derived from Boltzmann transport at a constant relaxation time (r²SCAN's bands fitted to HSE06's, with spin-orbit coupling), and from Boltzmann transport with scattering in proportion to the density of states (r²SCAN's bands fitted to HSE06's, with spin-orbit coupling) predicts that BiCuTeSe (R3m) (temperature: 300, bands: hse06) has a Seebeck coefficient without doping at 300 K on which both models agree of -108 μV/K.